Calculations on CaTiSiO5 [C2/c] with HSE06 hybrid DFT yield an electronic permittivity of 3.81, a refractive index of 1.95, a birefringence of 0.183, a reflectance below the gap of 0.104 and an electronic polarisability of 10.6 Å³ per formula unit. When CaTiSiO5 (C2/c) is measured, the refractive index is 2.034 (sphene (titanite), at 589 nm, greatest principal value). When CaTiSiO5 (titanite, P21/c) is measured, the size of the birefringence is 0.12 (single crystal, natural gem).
Calculations on Mg4VPAs6 [Cm] with PET-OMAD-S (machine-learned potential) yield a bulk modulus of 51 GPa.
Calculations on Co2MnSi(111) deposited on AuSn(0001) with r2SCAN+rVV10 yield a work of separation of 3.01 J/m², a shortest distance across of 2.49 Å and a contact potential of -0.938 eV.
Calculations on P6/mmm HfB2(0001) on P-62m SrP(10-10) with r2SCAN+rVV10 yield a shortest distance across of 2.00 Å and an interface dipole of 3.94 eV.